Formula & Space group & Case & Theory & Remark & Result & expt. \\
\hline
hexagonal C(0001)/tetragonal SnF$_{4}$(001) interface & - & - & r2SCAN+rVV10 with HSE06 band edges & this method failed a lab check: a barrier's change between two metals on one substrate & electron barrier 0.0436 eV; hole barrier 5.50 eV & - \\
CaMg$_{3}$Pt & P2$_{1}$/m, #11 & - & r2SCAN meta-GGA & - & width of hyperbolic range 0.00 eV; mean interband ε2 from 800 to 2500 nm 44 & - \\
NaAg2AlBr6 & Fm-3m & - & PET-MAD-S 1.6 (machine-learned potential) & - & volume 28.0 Å³ per atom & - \\
half-Heusler TiCoSb & F-43m & +2.4% biaxial strain in the (001) plane & PBE0 & - & computed smallest direct gap 3.101 eV & - \\
Ba$_{2}$Pd$_{6}$ZnAs & C2/m, #12 & - & r2SCAN meta-GGA & - & shear modulus 24.7 GPa; Young's modulus 66.8 GPa; Poisson ratio 0.35; density 8.01 g/cm³; hydrostatic bulk modulus 74.4 GPa; universal anisotropy index 1.0 & - \\
LaAu3Al4 & P4/mmm & - & r2SCAN meta-GGA & - & electrons per atom (filled shells, Al 3p) 2.2; band centre from the Fermi level (filled shells, Al 3p) -3.65 eV & - \\
ZnAl$_{3}$ & R$\bar{3}$m, #166 & - & r2SCAN meta-GGA & - & resistivity at 300 K (a) 3.7 μΩ cm; resistivity at 300 K (c) 3.9 μΩ cm & - \\
K2Zr(BO3)2 & R-3m & N on O's site & r2SCAN with HSE06 band edges & - & unpaired electrons (charge 0) 1; unpaired electrons (charge -1) 0.00 & - \\
ordered SrSn$_{0.5}$Si$_{0.5}$ & Amm2, #38 & - & r2SCAN meta-GGA & - & states at Fermi level with spin-orbit coupling 0.32 per eV per atom & - \\
Ta6Nb & R-3 & - & r2SCAN meta-GGA & - & permittivity at 633 nm (ε1) -4.1; permittivity at 633 nm (ε2) 7.1 & - \\
Ca$_{4}$Ru & Ibam, #72 & - & r2SCAN+rVV10 & - & states at the Fermi level 0.79 per eV per atom & - \\
wolframite nickel tungstate & - & - & PBEsol0 & not the ground state & computed band gap 4.17 eV & band gap 2.97 eV (wolframite) \\